DFT results

InGa3B3As7 (R3m) | GGA-PBEsol | unit cell volume (hexagonal axes): 810.2 Å³ | number of atoms in the cell: 42 | volume per atom: 19.29 Å³
Ca₃CO (No. 221) | MACE-MPA-0 (machine-learned potential) | cell volume (Z = 1): 96.48 Å³